First-principles data

Compound & Space group & Functional & Remark & Result \\
\hline
Sr$_{3}$Lu$_{2}$O$_{2}$F$_{8}$ & I4/mmm & DFT-r2SCAN & - & net magnetic moment 0.00 μB/formula unit \\
La2Ni2Cd & Cmmm & r²SCAN+rVV10 & - & total magnetic moment per formula unit 0.00 μB \\
HfTe$_{5}$ & Cmcm & vdW-DF3-opt2 & - & magnetic moment per formula unit 0.00 μB \\
Ti2FeIr2PtAl2 & P-4m2 & LAK & another spin order may be lower & total spin moment per formula unit 1.07 μB \\
SrCuTeO$_{6}$ & P312 & DFT-HSE06 & other calculations of this phase find no net moment & total spin moment per formula unit 1.00 μB \\
MnSO$_{4}$ & Cmcm & DFT-HSE06 & other calculations of this phase find no net moment & net moment 5.00 μB/formula unit \\
HfBeC & P6$_{3}$/mmc & rev-vdW-DF2 & - & magnetic moment 0.00 μB per formula unit \\
Tl$_{2}$PtBr$_{4}$ & P4/mmm & DFT-r2SCAN & - & net moment per formula unit 0.00 μB \\